Calculated properties

## strontium zirconium oxide Sr6ZrO8 (Fm-3m)
r²SCAN results
energy separation between the two highest valence bands: 0.00 eV